PBEsol+DMFT run on TaNbSi3C5 (P3m1), at 3 GPa finished: Sommerfeld coefficient γ = 10.40 mJ/(mol K²)
PBEsol+DMFT run on HfTiRu₃ (P4mm, #99) finished: Sommerfeld coefficient γ = 15.290 mJ/(mol K²)